Calculated properties

stannite Cu2CdSiTe4 (space group I-42m) by DFT-LDA -> unit cell volume 433.2 Å³, number of formula units Z 2, volume per atom 27.08 Å³
monoclinic BiMg$_{2}$Li$_{3}$O$_{6}$ (space group C2/m, #12) by r2SCAN-L -> unit cell volume 238.2 Å³, number of formula units Z 2
monoclinic AlNb$_{8}$C$_{4}$ (space group C2/m, #12) by r²SCAN -> unit cell volume 372.3 Å³, number of formula units Z 2, volume per atom 14.32 Å³
monoclinic ordered Pt$_{2}$Al$_{1.5}$In$_{1.5}$ (space group Cm, #8) by HSE -> unit cell volume 357.6 Å³, number of atoms in the cell 20
tetragonal HgCdMg$_{2}$Se$_{4}$ (space group I$\bar{4}$2m, #121) by HSE -> unit cell volume 443.5 Å³, number of formula units Z 2, volume per atom 27.72 Å³
Hf3Nb5Ru4 (space group I4/mmm) by r²SCAN -> unit cell volume 414.9 Å³, number of atoms in the cell 24, volume per atom 17.29 Å³
pyrochlore-type In$_{2}$Si$_{2}$O$_{7}$ by GGA-PBE -> unit cell volume (Z = 8) 868.8 Å³
akimotoite (MgSiO$_{3}$) (space group R$\bar{3}$, #148) by DFT-LDA -> unit cell volume (hexagonal axes, 30 atoms) 257.4 Å³
monoclinic InAlSc$_{2}$N$_{4}$ (space group Cm, #8) by GGA-PBEsol -> unit cell volume 173.2 Å³, number of formula units Z 2, volume per atom 10.82 Å³
Cd3SeTe2 (space group C2/c) by PET-OMat-S (machine-learned potential) -> unit cell volume (24 atoms) 663.3 Å³
tetragonal SnS$_{2}$ (space group I4$_{1}$/amd, #141) by r2SCAN+rVV10 -> unit cell volume (Z = 4) 295.6 Å³
monoclinic Hf$_{2}$Na$_{5}$F$_{13}$ (space group C2/m, #12) by GGA-PBE -> unit cell volume 558.0 Å³, number of formula units Z 2, volume per atom 13.95 Å³
MoReSe4 (space group P-6m2) by rev-vdW-DF2 -> unit cell volume (6 atoms) 121.6 Å³
trigonal NbZrCSi (space group P$\bar{3}$m1, #164) by r²SCAN -> unit cell volume 120.3 Å³, number of atoms in the cell 8
monoclinic Zn$_{2}$PdMg$_{8}$ (space group C2/m, #12) by r²SCAN -> unit cell volume 426.4 Å³, number of formula units Z 2
Lu5Pb3 (space group P63/mcm) by r²SCAN -> unit cell volume 432.3 Å³, number of formula units Z 2
SrNiPdSi (space group P-6m2) by GGA-PBEsol -> unit cell volume (Z = 2) 155.0 Å³
orthorhombic Ni$_{2}$Sr$_{3}$O$_{5}$ (space group Immm, #71) by r2SCAN+U -> unit cell volume 271.2 Å³, number of atoms in the cell 20
Er6IrI10 (space group P-1) by r2SCAN+rVV10 -> unit cell volume 613.0 Å³, number of atoms in the cell 17
Nb3W5 (space group Im-3m) by r²SCAN -> unit cell volume (16 atoms) 264.5 Å³
monoclinic Si$_{6}$GeC$_{5}$ (space group C2, #5) by GFN1-xTB (tight binding) (remark: doubtful: it relaxed to a cell whose proportions differ from the given one's by over 8%) -> unit cell volume (Z = 2) 313.9 Å³
cubic ScF$_{3}$ (space group Pm$\bar{3}$m, #221) by AM05 -> unit cell volume (Z = 1) 65.82 Å³
ScAgAl (space group P-62c) by HSE -> unit cell volume 337.8 Å³, number of formula units Z 6
3R-MoSe$_{2}$ by PBE+D3(BJ) -> unit cell volume (hexagonal axes) 177.3 Å³, number of formula units Z 3, volume per atom 19.70 Å³
Tl3Bi2I9 (space group P-3m1) by r2SCAN+rVV10 -> unit cell volume (Z = 1) 626.9 Å³
rhombohedral AlN$_{9}$ (space group R$\bar{3}$m, #166) by r²SCAN -> unit cell volume (hexagonal axes) 1868 Å³, number of atoms in the cell 60
LaRu2GeP (space group I4mm) by DFT-LDA -> unit cell volume (Z = 2) 170.6 Å³
RbCaHfF7 (space group Cmcm) by r²SCAN -> unit cell volume (Z = 4) 649.6 Å³
Ge7S5SeTe (space group R3m) by DFT-LDA -> unit cell volume (hexagonal axes) 849.6 Å³, number of atoms in the cell 42, volume per atom 20.23 Å³
cubic Zn$_{2}$AgHf (space group Fm$\bar{3}$m, #225) by HSE -> unit cell volume 267.9 Å³, number of formula units Z 4
monoclinic Th$_{2}$Pb$_{3}$Cl$_{14}$ (space group C2, #5) by GGA-PBE -> unit cell volume (38 atoms) 2517 Å³, volume per atom 66.23 Å³
tetragonal InFe$_{2}$MoN (space group P4/mmm, #123) by mBEEF -> unit cell volume (5 atoms) 63.41 Å³